{"formula": "HgAgLiCl₄", "sg": "Imma, no. 74", "xc": "r2SCAN", "formation energy [eV per atom]": -1.09}
{"formula": "Sc₄C₂AsS", "sg": "P6̄m2, no. 187", "xc": "r2SCAN", "field gradient Vzz (C) [×10²¹ V/m²]": 0.20, "field gradient's asymmetry (C)": 0.00, "field gradient Vzz (As) [×10²¹ V/m²]": -22.1, "field gradient's asymmetry (As)": 0.00, "quadrupole coupling size (As) [MHz]": 166, "highest NQR line (As) [MHz]": 83.2}
{"formula": "Mn2Si2O7", "sg": "C2/m", "xc": "r²SCAN+U", "nearest neighbours (Si–O) [Å]": 1.59, "nearest neighbours (Mn–O) [Å]": 1.88}
{"formula": "Y8IrZn2", "sg": "P-1", "case": "neutral Ir interstitial, 33-atom cell", "xc": "rev-vdW-DF2", "density of states within about 0.4 eV of the Fermi level [states/eV per atom]": 0.895}
{"formula": "Sn₃AuP₂", "sg": "I4/mmm, no. 139", "xc": "r2SCAN", "electrons per atom (filled shells, Au 5d)": 9.6, "band centre from the Fermi level (filled shells, Au 5d) [eV]": -5.14, "electrons per atom (filled shells, Sn 5s)": 1.6, "band centre from the Fermi level (filled shells, Sn 5s) [eV]": -6.89, "electrons per atom (filled shells, Sn 5p)": 2.2, "band centre from the Fermi level (filled shells, Sn 5p) [eV]": -4.16}
{"formula": "FeNi4", "sg": "I4/m", "xc": "r2SCAN", "elastic constant (C11) [GPa]": 319, "elastic constant (C12) [GPa]": 142, "elastic constant (C13) [GPa]": 173, "elastic constant (C33) [GPa]": 280, "elastic constant (C44) [GPa]": 138, "elastic constant (C66) [GPa]": 95.1}
{"formula": "P63/mmc Pt2Si3(0001) on R-3m SrZrN2(10-14)", "xc": "r²SCAN+rVV10", "shortest distance across [Å]": 1.75, "interface dipole [eV]": 2.57}
{"formula": "Sn₂Pd", "sg": "I4₁/acd, no. 142", "xc": "r2SCAN", "bulk modulus [GPa]": 93}
{"formula": "YOI/MoSTe vdW heterojunction", "xc": "r²SCAN+rVV10", "binding energy [meV/Å²]": 13.5, "spacing [Å]": 3.95, "interface dipole [eV]": -0.0568}
{"formula": "thulium oxyiodide", "sg": "P4/nmm, no. 129", "case": "V_I defect", "xc": "r²SCAN+rVV10 with HSE06 band edges", "remark": "4f levels left out", "transition level above valence band (+1/0) [eV]": 3.25, "transition level below conduction band (+1/0) [eV]": 1.02, "transition level above valence band (0/-1) [eV]": 3.90, "transition level below conduction band (0/-1) [eV]": 0.37}
{"formula": "TiNi₂S₃", "sg": "P2₁/m, no. 11", "xc": "r²SCAN+rVV10", "states at the Fermi level per eV per atom of its element (Ni 3d)": 0.69, "states at the Fermi level per eV per atom of its element (Ti 3d)": 0.33, "states at the Fermi level per eV per atom of its element (S 3p)": 0.30}
{"formula": "Ga₈Pt₂Co₃", "sg": "Cmmm, no. 65", "xc": "r2SCAN", "mean Bader basin volume (Co) [Å³]": 13.0, "mean Bader basin volume (Pt) [Å³]": 22.8, "mean Bader basin volume (Ga) [Å³]": 13.6}
{"formula": "CuRh₃Ca₂As₄", "sg": "P4̄m2, no. 115", "xc": "r2SCAN", "states at the Fermi level [per eV per atom]": 0.55}
{"formula": "Ta₆GdCl₁₈", "sg": "R3̄, no. 148", "xc": "r²SCAN+rVV10", "hole mass (in the ab plane) [m_e]": 18, "hole mass (along c) [m_e]": 8.4}
{"formula": "half-Heusler PtTmSb", "case": "C_Sb defect, at the chemical potential limit most favorable to the defect", "xc": "r²SCAN with HSE06 band edges", "formation energy with Fermi level at valence band top (charge 0) [eV]": 5.01, "formation energy with Fermi level at valence band top (charge -1) [eV]": 5.03}
{"formula": "In₇S₁₀", "sg": "R32, no. 155", "xc": "r²SCAN+rVV10", "shear modulus [GPa]": 13.5, "Young's modulus [GPa]": 33.5, "Poisson ratio": 0.24, "density [g/cm³]": 4.18, "hydrostatic bulk modulus [GPa]": 20.4, "universal anisotropy index": 0.38}